DFT results

ordered Mg<sub>0.5</sub>Cd<sub>0.25</sub>Zn<sub>0.25</sub>O (Cm, no. 8) by DFT (r2SCAN) → electron effective mass 0.26 m_e
KHBr2 (I4/mcm) by DFT (r2SCAN) → electron effective mass 0.36 m_e